amorphous SiO2/largely crystalline HfO2 with a mixed oxide layer of 50% Gd and 50% Ti by r²SCAN (remark: a learned potential made the glass) -> threshold shift -0.309 V, added thickness 2.526 Å, energy per cation from its crystalline oxide -0.062 eV
amorphous SiO2/largely crystalline HfO2 with a layer of Yb-Zr oxide containing 50% Yb and 50% Zr at a coverage of 3.6×10¹⁴ cations/cm² by r²SCAN (remark: a learned potential made the glass; this method failed its lab check) -> threshold shift -0.121 V, added thickness 1.297 Å, energy per cation from its crystalline oxide 0.165 eV
amorphous SiO2–HfO2 dielectric stack incorporating a layer of Ac–Ge–O with cation fractions of 50% Ac and 50% Ge by r²SCAN (remark: a learned potential made the glass) -> threshold shift -0.442 V, added thickness 3.01 Å, energy per cation from its crystalline oxide -0.364 eV